First-principles data

## K2AgSbO4 (I-4)
r2SCAN+D3(BJ) results
lowest optical phonon at the zone centre (negative if imaginary): -33.78 cm⁻¹